r²SCAN+rVV10 predicts that FeTe [Cmme, orthorhombic] has an elastic constant (C11) of 72.5 GPa, an elastic constant (C12) of 10.0 GPa, an elastic constant (C13) of 11.9 GPa, an elastic constant (C22) of 57.8 GPa, an elastic constant (C23) of 11.6 GPa and an elastic constant (C33) of 29.9 GPa.